{"compound": "Ca2 Cu1 Ga3", "space_group": "Cm, #8", "method": "DFT-r2SCAN", "volume-normalised absorption cross-section of a small spherical particle in water over 400–700 nm [μm²/μm³]": 15, "volume-normalised absorption cross-section of a small spherical particle in water over 700–1350 nm [μm²/μm³]": 5.4}
{"compound": "N4 O1 Ti8", "space_group": "P4̄m2, #115", "method": "DFT-r2SCAN", "volume-normalised absorption cross-section of a small spherical particle in water over 400–700 nm [μm²/μm³]": 18, "volume-normalised absorption cross-section of a small spherical particle in water over 700–1350 nm [μm²/μm³]": 4.7}
{"compound": "As1 Ti2", "space_group": "Pnma, #62", "method": "DFT-r2SCAN", "volume-normalised absorption cross-section of a small spherical particle in water over 400–700 nm [μm²/μm³]": 15, "volume-normalised absorption cross-section of a small spherical particle in water over 700–1350 nm [μm²/μm³]": 5.2}
{"compound": "Cr4 Rh1 Ta5", "space_group": "P4/mmm, #123", "method": "DFT-r2SCAN", "volume-normalised absorption cross-section of a small spherical particle in water over 400–700 nm [μm²/μm³]": 9.4, "volume-normalised absorption cross-section of a small spherical particle in water over 700–1350 nm [μm²/μm³]": 4.5}